Calculated properties

At the r²SCAN level, Ba2Zn6Sn3 (P-62m) shows a Fermi-level DOS projected onto Ba 5d orbitals (per eV per Ba atom) of 0.57, a Fermi-level DOS projected onto Zn 3d orbitals (per eV per Zn atom) of 0.004, a Fermi-level DOS projected onto Sn 5s orbitals (per eV per Sn atom) of 0.008 and a Fermi-level DOS projected onto Sn 5p orbitals (per eV per Sn atom) of 0.16.
At the r²SCAN level, NiRhSn$_{2}$ (No. 58) shows a Fermi-level DOS projected onto Ni 3d orbitals (per eV per Ni atom) of 0.47, a Fermi-level DOS projected onto Rh 4d orbitals (per eV per Rh atom) of 0.36, a Fermi-level DOS projected onto Sn 5s orbitals (per eV per Sn atom) of 0.052 and a Fermi-level DOS projected onto Sn 5p orbitals (per eV per Sn atom) of 0.36.
According to r²SCAN, D022-ordered CrNi$_{3}$ has a Fermi-level DOS projected onto Cr 3d orbitals (per eV per Cr atom) of 0.95 and a Fermi-level DOS projected onto Ni 3d orbitals (per eV per Ni atom) of 0.90.
At the r²SCAN level, Pt$_{2}$RhSn$_{2}$Y$_{3}$Zn (No. 38) shows a Fermi-level DOS projected onto Y 4d orbitals (per eV per Y atom) of 0.93, a Fermi-level DOS projected onto Rh 4d orbitals (per eV per Rh atom) of 0.55, a Fermi-level DOS projected onto Pt 5d orbitals (per eV per Pt atom) of 0.17, a Fermi-level DOS projected onto Zn 3d orbitals (per eV per Zn atom) of 0.012, a Fermi-level DOS projected onto Sn 5s orbitals (per eV per Sn atom) of 0.032 and a Fermi-level DOS projected onto Sn 5p orbitals (per eV per Sn atom) of 0.57.